compound, symmetry, method, volume of the conventional unit cell [Å³], number of atoms in the cell, volume per atom [Å³]
Sr2MgMoO6, I4/m, r2SCAN+D3(BJ), 243.3, 20, 12.16